{"compound": "ZrPdIn", "space_group": "Cmcm", "method": "DFT-PBEsol", "unit cell volume (Z = 4) [Å³]": 226.6}
{"compound": "Na3SbSe4 (sodium tetraselenoantimonate)", "space_group": "I-42m", "method": "DFT-PBEsol", "unit cell volume (Z = 2) [Å³]": 520.8, "volume per atom [Å³]": 32.55}
{"compound": "LaZnHfAs3", "space_group": "P21/m", "method": "DFT (r2SCAN)", "unit cell volume [Å³]": 275.6, "number of atoms in the cell": 12}
{"compound": "Ca2AuBi", "space_group": "Immm", "method": "DFT-PBEsol", "unit cell volume (Z = 2) [Å³]": 209.5}
{"compound": "Nd3PuN4", "space_group": "P2/c", "method": "DFT (r2SCAN)", "unit cell volume (16 atoms) [Å³]": 264.5}
{"compound": "Nb3IrNi3Si5", "space_group": "R3m", "method": "DFT-PBEsol", "unit cell volume (hexagonal axes) [Å³]": 539.0, "number of formula units Z": 3}
{"compound": "monoclinic C3S", "space_group": "Cm", "method": "DFT (r2SCAN)", "unit cell volume (54 atoms) [Å³]": 710.1}
{"compound": "In4GaSb5", "space_group": "Imm2", "method": "PET-OMAD-S (machine-learned potential)", "unit cell volume [Å³]": 666.3, "number of atoms in the cell": 20}